According to r2SCAN+rVV10, KCsGeI6 (No. 82) has a unit-cell volume of 720.7 Å³ and a number of formula units Z of 2.

At the DFT (PBEsol) level, Au4CuIn (F-43m) shows a cell volume (Z = 4) of 445.3 Å³.

According to r2SCAN meta-GGA, the barium gold oxide Ba3Au3O (No. 12) has a conventional cell volume (28 atoms) of 852.6 Å³.

At the DFT (PBEsol) level, chalcopyrite GaAgSe2 (No. 122) shows a unit cell volume of 388.6 Å³, a number of atoms in the cell of 16 and a volume per atom of 24.29 Å³.

According to DFT (PBEsol), NiCs2Po2 (No. 71) has a volume of the unit cell (Z = 2) of 380.3 Å³.

According to r2SCAN+rVV10, C5H4Br2CuN (No. 14) has a unit-cell volume (52 atoms) of 683.8 Å³ and a volume per atom of 13.15 Å³.

At the r2SCAN meta-GGA level, the titanium tantalum silicide TiTaSi (No. 70) shows a cell volume V of 757.0 Å³ and a number of atoms in the cell of 48.

At the MACE-MPA-0 (machine-learned potential) level, Co3Ni2Si10 (Immm) shows a volume of the unit cell (30 atoms) of 393.0 Å³.

At the WC level, intermetallic Mg2PtPb (No. 194) shows a volume of the conventional unit cell (Z = 2) of 166.6 Å³.

According to r2SCAN meta-GGA, Ba31O31HBr (No. 107) has a unit cell volume (Z = 2) of 2755 Å³ and a volume per atom of 21.52 Å³.

At the TPSS level, the niobium ruthenium silicide NbRuSi (No. 129) shows a cell volume of 90.98 Å³, a number of atoms in the cell of 6 and a volume per atom of 15.16 Å³.

At the PET-OMat-S (machine-learned potential) level, intermetallic MnFe2CoNi8 (No. 25) shows a unit cell volume (12 atoms) of 133.1 Å³.

At the HSE06 hybrid DFT level, the sodium gallium chromium oxide NaGaCr2O8 (No. 12) shows a cell volume V (Z = 2) of 324.8 Å³.

At the r2SCAN meta-GGA level, intermetallic Fe8Al (No. 139) shows a unit-cell volume (Z = 2) of 214.9 Å³.

At the PET-OMat-S (machine-learned potential) level, K2NaSb (F-43m) shows a volume of the conventional unit cell (Z = 4) of 550.1 Å³.

At the r2SCAN+SOC level, the titanium gallium carbide Ti2GaC (No. 160) shows a unit cell volume (hexagonal axes) of 163.6 Å³ and a number of formula units Z of 3.

At the HSE06 hybrid DFT level, the yttrium molybdenum nitride Y2MoN4 (No. 62) shows a unit-cell volume (Z = 4) of 425.6 Å³ and a volume per atom of 15.20 Å³.

At the r2SCAN meta-GGA level, KCaCO3F (No. 187) shows a volume of the conventional unit cell of 99.61 Å³, a number of atoms in the cell of 7 and a volume per atom of 14.23 Å³.

According to vdW-DF-cx, the palladium selenide Pd2Se3 (No. 166) has a cell volume (hexagonal axes) of 286.2 Å³ and a number of formula units Z of 3.

According to Stillinger-Weber (force field), Zn3CdS4 (Pm) has a unit-cell volume (16 atoms) of 336.5 Å³.

According to DFT (PBEsol), SrAgZnGa (Cm) (remark: doubtful: it relaxed to a cell whose proportions differ from the given one's by over 8%) has a volume of the conventional unit cell (8 atoms) of 184.8 Å³.

According to r2SCAN-L, Lu2Se3 (R-3c) has a unit cell volume (hexagonal axes, 30 atoms) of 812.6 Å³.

At the optB88-vdW level, intermetallic Hf2Pd (No. 139) shows a cell volume V of 116.8 Å³ and a number of formula units Z of 2.

At the r2SCAN meta-GGA level, intermetallic BaSrSn6 (No. 187) shows a volume of the conventional unit cell (8 atoms) of 248.2 Å³.

At the HSE06 hybrid DFT level, intermetallic Mg3Pd2Cu (No. 123) shows a cell volume V of 94.88 Å³, a number of atoms in the cell of 6 and a volume per atom of 15.81 Å³.

At the r2SCAN-L level, the scandium tin telluride Sc2SnTe4 (No. 65) shows a unit-cell volume of 417.5 Å³ and a number of atoms in the cell of 14.

According to DFT (PBE), the strontium copper antimonide SrCu2Sb2 (No. 115) has a unit cell volume of 125.6 Å³ and a number of atoms in the cell of 5.

At the r2SCAN meta-GGA level, intermetallic Er2Mg (No. 139) shows a cell volume V of 170.2 Å³ and a number of atoms in the cell of 6.

At the DFT (PBEsol) level, Ba2SrSeO6 (Fm-3m) shows a cell volume (40 atoms) of 578.0 Å³ and a volume per atom of 14.45 Å³.

At the r2SCAN meta-GGA level, intermetallic Ba2Pt3InSn4 (No. 115) shows a unit-cell volume (Z = 1) of 252.9 Å³.

At the DFT (PBEsol) level, intermetallic Ir3Pt2Ni (No. 2) shows a unit cell volume (Z = 1) of 83.07 Å³.

At the r2SCAN meta-GGA level, Lu2Co12P7 (P-6) shows a cell volume (21 atoms) of 243.0 Å³ and a volume per atom of 11.57 Å³.